Simulation summary

When YVF6 in Fm-3m is calculated with r2SCAN+U shifted to the HSE06 gap, the long-wavelength index of refraction is 1.41, the optical dielectric constant is 2.00, the refractive index at a wavelength of 589 nm is 1.42, the Abbe number is 64, the lowest photon energy with direct absorption coefficient α_dir ≥ 1 μm⁻¹ is 3.77 eV and the calculated onset–gap separation (E_onset − E_gap) is 0.24 eV.

When MgTaOsAl in F-43m is calculated with r2SCAN shifted to the HSE06 gap, the long-wavelength index of refraction is 4.47, the optical dielectric constant is 20.0, the refractive index at a wavelength of 589 nm is 6.49, the lowest photon energy with direct absorption coefficient α_dir ≥ 1 μm⁻¹ is 1.83 eV, the calculated onset–gap separation (E_onset − E_gap) is 0.77 eV and the lowest photon energy with direct absorption coefficient α_dir ≥ 10 μm⁻¹ is 1.88 eV.

When Mg2CoO4 in Fd-3m is calculated with r2SCAN+U shifted to the HSE06 gap, the long-wavelength index of refraction is 2.21, the optical dielectric constant is 4.90, the refractive index at a wavelength of 589 nm is 2.45, the lowest photon energy with direct absorption coefficient α_dir ≥ 1 μm⁻¹ is 2.75 eV, the calculated onset–gap separation (E_onset − E_gap) is 0.17 eV and the lowest photon energy with direct absorption coefficient α_dir ≥ 10 μm⁻¹ is 2.87 eV.

When cesium tetrachlorochromate(II) in Cmce is calculated with r2SCAN+U+rVV10 shifted to the HSE06 gap, the long-wavelength index of refraction is 1.74, the optical dielectric constant is 3.03, the refractive index at a wavelength of 589 nm is 1.81, the birefringence in the long-wavelength limit is 0.089, the Δn at 589 nm is 0.159 and the Abbe number is 10.

We ran r2SCAN+rVV10 shifted to the HSE06 gap on Na2ThAs2 in P-3m1 and found that its long-wavelength index of refraction is 3.01, its optical dielectric constant is 9.06, its refractive index at a wavelength of 589 nm is 4.24, its birefringence in the long-wavelength limit is 0.374, its Δn at 589 nm is 0.948 and its lowest photon energy with direct absorption coefficient α_dir ≥ 1 μm⁻¹ is 2.09 eV.

When Rb3LuSi2O7 in P63/mmc is calculated with r2SCAN shifted to the HSE06 gap, the long-wavelength index of refraction is 1.66, the optical dielectric constant is 2.76, the refractive index at a wavelength of 589 nm is 1.68, the birefringence in the long-wavelength limit is 0.001, the Δn at 589 nm is 0.002 and the Abbe number is 64.

When KNaAg2Se2 in P-3m1 is calculated with r2SCAN+rVV10 shifted to the HSE06 gap, the long-wavelength index of refraction is 2.58, the optical dielectric constant is 6.68, the refractive index at a wavelength of 589 nm is 2.68, the birefringence in the long-wavelength limit is 0.527, the Δn at 589 nm is 0.447 and the lowest photon energy with direct absorption coefficient α_dir ≥ 1 μm⁻¹ is 1.01 eV.

When monticellite (calcium magnesium orthosilicate) is calculated with r2SCAN shifted to the HSE06 gap, the long-wavelength index of refraction is 1.64, the optical dielectric constant is 2.68, the refractive index at a wavelength of 589 nm is 1.65, the birefringence in the long-wavelength limit is 0.004, the Δn at 589 nm is 0.005 and the Abbe number is 69. When CaMgSiO4 (Pnma) is measured, the refractive index is 1.64 (monticellite, at 589 nm, single value for birefringent crystal) and the size of the birefringence is 0.017 (monticellite, at 589 nm).

We ran r2SCAN+rVV10 shifted to the HSE06 gap on Rb3LiMg2Cl8 in P-3m1 and found that its long-wavelength index of refraction is 1.60, its optical dielectric constant is 2.55, its refractive index at a wavelength of 589 nm is 1.61, its birefringence in the long-wavelength limit is 0.016, its Δn at 589 nm is 0.016 and its Abbe number is 51.

When CsRb2PtO4 in Immm is calculated with r2SCAN shifted to the HSE06 gap, the long-wavelength index of refraction is 2.06, the optical dielectric constant is 4.22, the refractive index at a wavelength of 589 nm is 2.35, the birefringence in the long-wavelength limit is 0.547, the Δn at 589 nm is 0.832 and the lowest photon energy with direct absorption coefficient α_dir ≥ 1 μm⁻¹ is 2.24 eV.

We ran r2SCAN shifted to the HSE06 gap on pyrochlore silver antimonate and found that its long-wavelength index of refraction is 1.97, its optical dielectric constant is 3.88, its refractive index at a wavelength of 589 nm is 2.03, its lowest photon energy with direct absorption coefficient α_dir ≥ 1 μm⁻¹ is 2.99 eV, its calculated onset–gap separation (E_onset − E_gap) is 0.89 eV and its lowest photon energy with direct absorption coefficient α_dir ≥ 10 μm⁻¹ is 4.41 eV.

When Sr3Bi2Se6 in R-3m is calculated with r2SCAN shifted to the HSE06 gap + spin-orbit coupling, the long-wavelength index of refraction is 3.15, the optical dielectric constant is 9.93, the refractive index at a wavelength of 589 nm is 3.47, the birefringence in the long-wavelength limit is 0.349, the Δn at 589 nm is 0.170 and the lowest photon energy with direct absorption coefficient α_dir ≥ 1 μm⁻¹ is 0.70 eV.